Computed values

formula; space group; method; wavelength of the reflectance dip [nm]; reflectance at the dip [%]
TiTaC2; P4/mmm; r²SCAN; 570; 32
Y3RhPd2Sn3; P-62m; r²SCAN; 520; 44
Cs2CoBr4Cl2; Immm; r2SCAN+U+rVV10; 700; 3
BaSrPt; P3m1; r2SCAN+rVV10; 460; 21
Hf3ZrCo2; Pmc21; r²SCAN; 570; 50
BaIn3; P63/mmc; r²SCAN; 570; 54
Y2AuZn3Al4; P-4m2; r²SCAN; 660; 52
YBiTe; I4/mmm; r2SCAN+rVV10; 650; 30
AgGa2Se4; P-42m; r2SCAN+rVV10; 580; 14
ScPd2; C2/m; r²SCAN; 420; 46
CaMgAuAl; Amm2; r²SCAN; 690; 53
SrAg2GaGe; I4mm; r²SCAN; 460; 43
ScNiCuSn; F-43m; r²SCAN; 480; 42
Ca3Al2Ge2; C2/m; r²SCAN; 570; 42
Ti2PdAs2; P63/mmc; r²SCAN; 410; 40
HfTi2PdN; P4/mmm; r²SCAN; 570; 46